DFT results

AgAu7In2Bi2 (space group C2/m); DFT (r2SCAN); resistivity times mean free path along worst axis 23.6 ×10⁻¹⁶ Ω m²
Ca3NiP4 (space group Immm); DFT (r2SCAN); electrons per atom (filled shells, Ni 3d) 8.9; band centre from the Fermi level (filled shells, Ni 3d) -2.29 eV; electrons per atom (filled shells, P 3p) 4.2; band centre from the Fermi level (filled shells, P 3p) -3.43 eV
Mg2NiRuSb2 (space group Ibam); DFT (r2SCAN); states at the Fermi level 0.46 per eV per atom
Co2GaTaS6 (space group I41/amd); r2SCAN+rVV10; largest atomic moment 0.72 μB; magnetisation 0.09 T; size of the spin polarisation at Fermi level 80 %; lead of parallel spins over the best other order 10 meV per magnetic atom
YCuOS (space group Pmmn); r2SCAN shifted to the HSE06 gap; refractive index at long wavelengths 2.33; electronic permittivity 5.42; refractive index at 589 nm 2.46; birefringence at long wavelengths 0.068; birefringence at 589 nm 0.057; onset of direct absorption at 1 per μm 2.60 eV
In2Te3 (indium sesquitelluride) (space group C2/m); r2SCAN+rVV10; bulk over shear modulus 1.76; longitudinal sound speed 2.88 km/s; transverse sound speed 1.64 km/s; mean sound speed 1.82 km/s; Debye temperature 170 K; minimum lattice thermal conductivity 0.34 W/(m K) [measured: In2Te3 (F-43m): longitudinal speed of sound = 2.56 km/s; In2Te3 (α, F-43m): Debye temperature = 159 K (polycrystal, from elastic constants, sound velocities)]
InSbO4 (indium antimonate) (space group P21/c), antisite antimony on the indium sublattice (SbIn), at the allowed chemical potentials that minimize its formation energy; r2SCAN with HSE06 band edges (remark: further charges may be stable); formation energy with Fermi level in mid gap -2.07 eV
anatase-type tin(IV) oxide; DFT (r2SCAN); energy above hull 86 meV/atom; cohesive energy 4.76 eV/atom; density 6.13 g/cm³; formation energy with spin-orbit coupling -1.775 eV/atom [measured: SnO2 (P42/mnm): cohesive energy = 1381.1 kJ/mol, or 4.7714 eV per atom (atomisation enthalpy at 298 K); SnO2 (rutile, P42/mnm): density = 6.85 g/cm³, formation enthalpy = -138.8 kcal/mol]
Hf3Zr3In2 (space group Pmmm); DFT (r2SCAN); interband ε2 (3 eV) 14; interband ε2 (5 eV) 6.7
Sc4NiPt5 (space group C2/m); DFT (r2SCAN) (remark: metallic, and in good metals electrons carry most of the heat); bulk over shear modulus 3.31; longitudinal sound speed 4.23 km/s; transverse sound speed 1.97 km/s; mean sound speed 2.21 km/s; Debye temperature 255 K; minimum lattice thermal conductivity 0.68 W/(m K)
CoPd2NiGe8 (space group C2); AM05 (remark: doubtful: it includes the strain energy of another functional's geometry); energy of formation -0.3 eV per atom
rutile NbO2 (space group P42/mnm); DFT (r2SCAN); percent change of axes for 1 percent of volume (a) 0.29; percent change of axes for 1 percent of volume (c) 0.42
USn2F8 (space group C2/m); r2SCAN+rVV10; other spins edge below the valence band top 1.81 eV; other spins edge above the conduction band bottom 0.95 eV
PuRuSb (space group P-62m); DFT (r2SCAN); site moments (Sb) -0.05 μB
sulvanite-type copper tantalum telluride; DFT (r2SCAN); Frohlich mass (hole) 0.48 m_e; Frohlich mass (electron) 1.0 m_e
Na3ErSb2Te6 (space group C2/m); hybrid DFT (HSE06) (remark: 4f levels left out); theoretical band gap 1.7 eV
CoNbO4(100) surface (space group C2/m), O-terminated, with Nb beneath, from the bulk band edges; r2SCAN+U; surface electron affinity 7.6 eV
La4PtIn3 (space group Pmm2); DFT (PBEsol); volume 30 Å³ per atom
Na3Sc3SnO8 (space group R-3m); DFT (r2SCAN); volume 13 Å³ per atom
Zr3Zn4Ga2 (space group C2/m); DFT (r2SCAN); mean Bader basin volume (Zr) 15.7 Å³; mean Bader basin volume (Zn) 16.9 Å³; mean Bader basin volume (Ga) 19.5 Å³
MgBr2 (space group I-42d); DFT (PBEsol); lowest optical phonon at the zone centre (negative if imaginary) 37.77 cm⁻¹; mean electronic relative permittivity 2.863; long-wavelength refractive index (mean over directions) 1.692; birefringence (extraordinary less ordinary index) 0.014
ZrO2 (zirconium(IV) oxide) (space group P42/nmc), interstitial cobalt atom (Co_i); r2SCAN with HSE06 band edges (remark: further charges may be stable); unpaired electrons (charge +4) 1; unpaired electrons (charge +3) 0.00; unpaired electrons (charge +2) 3; unpaired electrons (charge +1) 2; unpaired electrons (charge 0) 1; unpaired electrons (charge -1) 0.00
Sm2SiO4(SeO4) (space group P-1), (1-10) face; r2SCAN+rVV10; surface energy 0.7 J/m²
Li3SmSb2 (space group P-3m1), substitutional tellurium impurity at the antimony site (TeSb), at the allowed chemical potentials that minimize its formation energy; r2SCAN with HSE06 band edges; formation energy with Fermi level in mid gap 0.04 eV